| crystal | space group | case | method | remark | result |
|---|---|---|---|---|---|
| SrHfO<sub>3</sub> | #63 | - | DFT-HSE06 | - | frequency of the lowest Γ-point optical mode (negative values denote imaginary frequencies) 59.71 cm^-1 |
| InGaN2 | Pmc21 | - | r²SCAN with spin–orbit coupling | The undoped crystal's own electrons and holes change the coefficient by 10 μV/K or more up to 10¹⁸ per cm³ at 900 K, and the second set's often at heavier doping and lower temperature too. Those values hang on the gap, and on giving electrons and holes the same relaxation time. r2SCAN usually makes a gap too narrow. HSE06 gives these bands a gap of 1.60 eV | Seebeck coefficient S<sub>a</sub> of the undoped material at 600 K -481 uV/K; Seebeck coefficient S<sub>a</sub> of the undoped material at 900 K -341 uV/K; Seebeck coefficient along b at zero doping and T = 600 K -630 uV/K; Seebeck coefficient along b at zero doping and T = 900 K -408 uV/K; Seebeck coefficient along c at zero doping and T = 600 K -648 uV/K; Seebeck coefficient along c at zero doping and T = 900 K -419 uV/K |
| La<sub>3</sub>NiCu<sub>3</sub> | #12 | - | DFT-r2SCAN | - | DOS at the Fermi level 0.59 per eV per atom |
| Rh2TiSn | I4/mmm | - | r²SCANh | - | unit-cell parameter a 4.104 Å; c lattice constant 7.295 Å |
| Sc<sub>6</sub>Ir<sub>5</sub>Ge | #71 | - | DFT-r2SCAN | - | imaginary part of the dielectric constant due to interband transitions at 3 eV 7.9; imaginary part of the dielectric constant due to interband transitions at 5 eV 16 |
| Fr<sub>2</sub>NaTlCl<sub>6</sub> | #225 | - | r²SCAN+rVV10 | - | average Fr Bader charge 0.89 e; average Na Bader charge 0.88 e; average Tl Bader charge 1.42 e; average Cl Bader charge -0.68 e |
| NbSnO<sub>4</sub> | #65 | - | DFT-r2SCAN | - | D(E) averaged from about 0.2 eV below to about 0.2 eV above E<sub>F</sub> 0.253 states/eV per atom |
| RbLiGeF<sub>6</sub> | #149 | at the lattice parameters of CsLiGeF<sub>6</sub> | DFT-PBEsol | - | calculated minimum direct energy gap 6.087 eV |
| Ba<sub>3</sub>Ta<sub>4</sub>O<sub>12</sub> | #229 | - | DFT-r2SCAN | - | 1D u<sub>rms</sub>(Ba) at 298 K 0.069 Å; 1D u<sub>rms</sub>(Ta) at 298 K 0.050 Å; 1D u<sub>rms</sub>(O) at 298 K 0.073 Å |
| GaAlB<sub>2</sub>N<sub>4</sub> | #38 | ε<sub>biax</sub> = -0.75% in the (001) plane | DFT-r2SCAN | - | frequency of the lowest Γ-point optical mode (negative values denote imaginary frequencies) 197.8 cm^-1 |
| Mo<sub>2</sub>Cr<sub>3</sub>C<sub>2</sub> | #12 | +2.4% [100] uniaxial strain | DFT-r2SCAN | doubtful: the average over energy may be far from the value at the Fermi level itself, and can even change the other way | D(E) averaged from about 0.2 eV below to about 0.2 eV above E<sub>F</sub> 0.631 states/eV per atom |
| MgNbIrCu | #216 | - | DFT-r2SCAN | - | bulk elastic modulus 176 GPa |
| Pm-3m MgAu(110) on F-43m BAs(110) | - | - | r²SCAN+rVV10 | this method failed a lab check: work of separation | work per unit area to separate the interface into two free surfaces 1.59 J/m^2 |
| La<sub>6</sub>Bi<sub>5</sub>Te | #12 | - | r²SCAN+rVV10 | - | electron occupation of the 5d subshell per lanthanum atom 2.0; electron occupation of the 4f subshell per lanthanum atom 0.2; La 4f-band center vs. E<sub>F</sub> (occupied states) -1.74 eV; electron occupation of the 6s subshell per bismuth atom 1.6; Bi 6s-band center vs. E<sub>F</sub> (occupied states) -10.69 eV; electron occupation of the 6p subshell per bismuth atom 3.7 |
| Sr2PtAg3Sn4 | P-4m2 | - | DFT-r2SCAN | - | abs. cross section per particle volume (small sphere in water, 400–700 nm) 26 μm²/μm³; abs. cross section per particle volume (small sphere in water, 700–1350 nm) 5.3 μm²/μm³ |
| SrNbWTe<sub>5</sub> | #11 | - | DFT-r2SCAN | - | max. atomic moment 0.32 Bohr magnetons; saturation magnetization 0.00 T; modulus of the electron spin polarization P(E<sub>F</sub>) 0.00 %; energy of the lowest non-ferromagnetic order relative to the ferromagnetic state -9 meV per magnetic atom |
| K<sub>3</sub>ReO<sub>2</sub>(CN)<sub>4</sub> | #2 | holes | r²SCAN with spin–orbit coupling | The holes are so heavy that they may hop rather than move in bands, which the calculation assumes | S at carrier concentration 1e+18 cm⁻³ and T = 900 K 774 uV/K; S at carrier concentration 1e+19 cm⁻³ and T = 900 K 576 uV/K; S at carrier concentration 1e+20 cm⁻³ and T = 900 K 376 uV/K; S at carrier concentration 1e+21 cm⁻³ and T = 900 K 167 uV/K |
| ScSi(111) deposited on ZnSe<sub>2</sub>(110) | - | - | r²SCAN+rVV10 with HSE06 band edges | this method failed a lab check: a barrier's change between two metals on one substrate | electron injection barrier 0.64 eV; hole injection barrier 1.01 eV |
| Zr<sub>2</sub>TiSn<sub>2</sub>Se<sub>10</sub> | #12 | sheet, 2-layer slab | N12 | - | surface EA 5.2 eV |
| BaCrO<sub>4</sub> | #14 | - | DFT-r2SCAN | - | K/G 2.34; longitudinal sound velocity 4.40 km s⁻¹; transverse elastic wave velocity v<sub>t</sub> 2.30 km s⁻¹; Debye velocity 2.57 km s⁻¹; Debye characteristic temperature 302 K; minimum lattice thermal conductivity 0.78 W/m·K |
| Hf2PdNi3Al2 | P3m1 | -1.5% uniaxial strain along [11-20] | DFT-r2SCAN | - | unit-cell parameter a 4.100 Å; c lattice constant 8.191 Å; density ρ 9.760 g/cm³; ⟨d<sub>NN</sub>⟩ 2.491 Å; shortest bond length from Al to its first coordination sphere 2.419 Å; d<sub>max</sub> from Al to its first coordination shell 2.530 Å |
| chalcopyrite AgGaS2 | I-42d | holes | r²SCAN with spin–orbit coupling | - | peak thermoelectric power factor per relaxation time at 300 K 18 ×10¹⁰ W/(m K² s); peak thermoelectric power factor per relaxation time at 600 K 38 ×10¹⁰ W/(m K² s); peak thermoelectric power factor per relaxation time at 900 K 47 ×10¹⁰ W/(m K² s) |
| Al8In | I4/mmm | - | PET-OMat-S (machine-learned potential) | - | frequency of the lowest Γ-point optical mode (negative values denote imaginary frequencies) 65.91 cm^-1 |
| Ga5As3Se3 | Pmm2 | As on Ga's site, site 1a at 0 0 0, in the growth that favours it most | r²SCAN+rVV10 with HSE06 band edges | - | E<sub>f</sub>(q = 0, E<sub>F</sub> = E<sub>VBM</sub>) 1.70 eV |
| CdIn<sub>2</sub>GeN<sub>4</sub> | #121 | - | DFT-r2SCAN | signs depend on the cell's orientation | e14 coefficient -0.65 C/m²; e36 coefficient -0.55 C/m² |
| Rb3KAg2P2 | Pm | - | r²SCAN+rVV10 | - | electron occupation of the 3p subshell per phosphorus atom 4.6; centroid of the occupied P 3p PDOS (E<sub>VBM</sub> = 0) -1.08 eV |
| BaRuPoO<sub>6</sub> | #149 | - | DFT-HSE06 | - | calculated minimum direct energy gap 1.60 eV |
| NaCd2F5 | Cmcm | - | DFT-r2SCAN | - | hole effective mass along the c axis 1.6 mₑ; effective mass of holes in the a direction 7.3 mₑ; hole mass along the b-axis 21 mₑ |
| Y<sub>4</sub>Pd<sub>15</sub>Bi | #123 | - | DFT-r2SCAN | - | DOS at the Fermi level 0.24 per eV per atom |
| SrSnS<sub>2</sub> | #38 | - | rev-vdW-DF2 | doubtful: the gap is so narrow that the bands may be inverted | effective mass of electrons 0.15 mₑ |
| VRh<sub>2</sub> | #71 | double counting: fixed, bands: pbesol, kelvin: 600 | PBEsol+DMFT at 600 K with a fixed double counting, paramagnetic | - | paramagnetic DMFT band gap 0.0 eV; DMFT mass enhancement 1.24; electronic specific heat coefficient γ per formula unit from dynamical mean-field theory 10.3 mJ/(mol K²); largest persistent on-site moment along one axis in the paramagnetic DMFT solution 0.26 Bohr magnetons; max. local √⟨m_z²⟩ (DMFT) 1.87 Bohr magnetons |
| V5W4Cr | P4/mmm | - | DFT-r2SCAN | - | N(E<sub>F</sub>) including spin-orbit coupling 0.83 per eV per atom; cohesive energy with SOC 5.74 eV/atom |